crystal	symmetry	method	remark	result
WMo2Nb3B6	C2, #5	HISS	-	cell volume 254.3 Å³; number of atoms in the cell 24; volume per atom 10.60 Å³
CoRu3Si8	Pm-3m	LDA	-	unit cell volume 167.7 Å³; number of formula units Z 1
CaScTaPt2	I-4m2	HSE06	-	volume of the unit cell (Z = 2) 215.6 Å³
TiNi	P-6m2	SevenNet-l3i5 (machine-learned potential)	doubtful: it relaxed to a cell whose proportions differ from the given one's by over 8%	unit cell volume (Z = 1) 28.36 Å³; volume per atom 14.18 Å³
RuBa2O6	Fm-3m, #225	r²SCAN	-	unit-cell volume (Z = 4) 541.8 Å³
Au2NbTa2	I4/mmm, #139	r²SCAN	-	unit-cell volume (Z = 2) 175.9 Å³
CuLiSe	P42/mmc, #131	HSE06	-	volume of the unit cell 100.9 Å³; number of formula units Z 2
Na2Au	I4/mcm	PBEsol	-	cell volume (12 atoms) 294.7 Å³; volume per atom 24.56 Å³